r2SCAN+rVV10 predicts that Y₃Se₂S₂ (C2/m) has an elastic constant (C44) of 30.6 GPa, an elastic constant (C55) of 41.9 GPa, an elastic constant (C66) of 48.6 GPa, an elastic constant (C15) of -0.4 GPa, an elastic constant (C25) of -8.1 GPa and an elastic constant (C35) of 28.6 GPa.
r2SCAN+rVV10 gives LuB (R3̄m) a net magnetic moment of 0.0 μB/atom.
r2SCAN gives CaCuAlGe₂ (I4̄m2) a mean Bader basin volume (Ca) of 14.0 Å³, a mean Bader basin volume (Cu) of 16.0 Å³, a mean Bader basin volume (Al) of 8.5 Å³ and a mean Bader basin volume (Ge) of 26.9 Å³.
r2SCAN+rVV10 shifted to the HSE06 gap gives K2GaSbBr6 (R3) a computed onset above band gap of 0.04 eV, an onset of direct absorption at 10 per μm of 2.17 eV, a direct absorption at 589 nm of 8.9 per μm and an efficiency of an ideal solar cell 0.5 μm thick by direct absorption of 31.8 %.
r2SCANh predicts that cubic LaH₂ has a net magnetic moment of 0.0 μB/atom.
r2SCAN+rVV10 gives NaPb2CeTe4 (P2/m) a distance to the next valence band of its spin of 0.19 eV and a distance to the valence top of the other spin of 0.16 eV.
r2SCAN+rVV10 gives a BaTiSi₃O₉(112̄0) [P6̄c2]/SnO₂(101) [P4₂/mnm] stack a work of separation of 1.27 J/m², a shortest distance across of 1.65 Å and an interface dipole of -0.148 eV.
r2SCAN+rVV10 gives C₁₈H₁₄N₂O₄Zn (C2/c) an elastic constant (C44) of 2.8 GPa, an elastic constant (C55) of 8.5 GPa, an elastic constant (C66) of 6.2 GPa, an elastic constant (C15) of 7.7 GPa, an elastic constant (C25) of 4.1 GPa and an elastic constant (C35) of 6.6 GPa.
r2SCAN+U predicts that La₂Ni₂O₅ (C2/c) has a rms displacement along one axis at 298 K (La) of 0.080 Å, a rms displacement along one axis at 298 K (Ni) of 0.070 Å and a rms displacement along one axis at 298 K (O) of 0.095 Å.
r2SCAN gives SrAgSi (I4̄m2) a plasma frequency of 2.86 eV, a rms Fermi velocity of 3.08 ×10⁵ m/s, a resistivity times mean free path of 24.8 ×10⁻¹⁶ Ω m², a lowest plasma frequency of 2.63 eV, a highest plasma frequency of 3.27 eV and a resistivity times mean free path along best axis of 23.7 ×10⁻¹⁶ Ω m².
r2SCAN+rVV10 predicts that GeSeF (C2/m) has a shear modulus of 10.3 GPa, a Young's modulus of 25.5 GPa, a Poisson ratio of 0.24, a density of 4.14 g/cm³, a hydrostatic bulk modulus of 11.0 GPa and a universal anisotropy index of 7.7.
r2SCAN with HSE06 band edges gives a P_Si center in Cu₂MgSiSe₃S (Cm) (optimal growth conditions for forming the defect) a formation energy with Fermi level at valence band top (charge +1) of 0.95 eV, a formation energy with Fermi level at valence band top (charge 0) of 2.19 eV, a formation energy with Fermi level at valence band top (charge -1) of 3.74 eV, a formation energy with Fermi level at valence band top (charge -2) of 6.16 eV and a formation energy with Fermi level at valence band top (charge -3) of 9.03 eV.
r2SCAN gives SrScPt₂Ga (I4̄m2) an elastic constant (C11) of 120 GPa, an elastic constant (C12) of 79.8 GPa, an elastic constant (C13) of 80.4 GPa, an elastic constant (C33) of 157 GPa, an elastic constant (C44) of 26.1 GPa and an elastic constant (C66) of 43.9 GPa.
r2SCAN gives Ti₂Ni₄Al₃ (P3̄m1) a resistivity times mean free path along worst axis of 16.9 ×10⁻¹⁶ Ω m².
HSE06 gives the (100) surface of BaBiS2F (P4/nmm) (10.5 Å film) a computed smallest direct gap of 0.665 eV.
OFR2 predicts that HfTaNb2Ge2 (I4mm) has a computed band gap of 0.0 eV.